Computed values

HSE06 gives BeSiO3 in #167 a formation energy of -2.63 eV/atom.